Computed values

With r2SCAN, we obtain for tetragonal Co4MgSc5 [P4/mmm] a ΔEf of -0.27 eV/atom.
With r2SCAN+rVV10, we obtain for monoclinic La2PdS5 [P2_1] a magnetization M of 0.00 μB per atom.